DFT results

DFT (r2SCAN) run on tetragonal PtIrNiTa (I-4m2) finished: interband ε2 (0.5 eV) = 57, interband ε2 (0.75 eV) = 38, interband ε2 (1 eV) = 32, interband ε2 (1.25 eV) = 23, interband ε2 (1.5 eV) = 22, interband ε2 (2 eV) = 19